Calculated properties

h-BN (P63/mmc) by r2SCAN + spin-orbit coupling => spin splitting of the valence band 0.00 meV, spin-splitting coefficient αVB 0.00 eV Å, spin splitting of the conduction band 0.00 meV, spin-splitting parameter α of the conduction band 0.00 eV Å